First-principles data

- Ni<sub>2</sub>TiSn (space group Fm-3m): revPBE+D3 volume of the conventional unit cell 217.4 Å³, number of formula units Z 4, volume per atom 13.59 Å³
- KCu<sub>2</sub>VO<sub>4</sub> (space group I-42m): r²SCAN0 volume of the conventional unit cell 204.5 Å³, number of formula units Z 2